barium antimonate [P-31m], native Sb interstitial (Sb<sub>i</sub>) | hybrid DFT (HSE06) (remark: further charges may be stable) | transition level above valence band (+1/0): 4.76 eV | transition level below conduction band (+1/0): 0.07 eV
N2 O1 Zr2 [P1], substitutional S on the N site (S<sub>N</sub>), Wyck. 1a, frac. coords. 0.49 0.8 0.52 | hybrid DFT (HSE06) | transition level above valence band (+1/0): 2.64 eV | transition level below conduction band (+1/0): 0.01 eV
Ca3Al2Si3O12 [Ia-3d], Al on Si's site | DD-RSH-CAM (remark: further charges may be stable) | transition level above valence band (0/-1): 2.57 eV | transition level below conduction band (0/-1): 6.61 eV
scheelite calcium tungstate, W antisite on the Ca site (W<sub>Ca</sub>) | hybrid DFT (HSE06) | transition level above valence band (+4/+3): 1.42 eV | transition level below conduction band (+4/+3): 4.27 eV | transition level above valence band (+3/+2): 2.81 eV | transition level below conduction band (+3/+2): 2.88 eV | transition level above valence band (+2/+1): 4.10 eV | transition level below conduction band (+2/+1): 1.59 eV